Calculated properties

r²SCAN predicts that BaCaMg4Sb4 [Cmme] (2 + 2 superlattice) has a mean distance from Ca to its 8 nearest neighbours of 3.664 Å.